Calculated properties

Formula & Space group & System & Method & Remark & Cleavage energy E$_{cl}$ [J/m^2] \\
\hline
r-BN & R3m, No. 160 & two-dimensional structure, 5-layer slab & rev-vdW-DF2 & - & 0.39 \\
SnPtS4 & P2/m & sheet, 2 layers & PBE+D3(BJ) & - & 0.44 \\
Mo1 Se4 Ta1 & Cm, No. 8 & two-dimensional structure, 5-layer slab & r²SCAN+rVV10 & doubtful & 0.45 \\
CdCl2 & R-3m & sheet, 3 layers & PET-OMat-S+D3(BJ) (machine-learned potential) & - & 0.20 \\